First-principles data

## trigonal Ca2Au3 (P-3m1, trigonal)
r²SCAN results
volume: 25.3 Å3/atom